DFT results

formula & symmetry & method & result \\
\hline
tetragonal LaY4Cu5 & P4/mmm, No. 123 & DFT (r2SCAN) & single-crystal elastic constant C11 114 GPa; single-crystal elastic constant C12 48.2 GPa; single-crystal elastic constant C13 48.6 GPa; single-crystal elastic constant C33 119 GPa; single-crystal elastic constant C44 31.1 GPa; single-crystal elastic constant C66 36.2 GPa \\
orthorhombic SrIn5Ga2 & Immm, No. 71 & DFT (r2SCAN) & gallium 4p occupation number per atom 2.2; normalized first moment of the occupied Ga 4p projected density of states about E_F -3.24 eV \\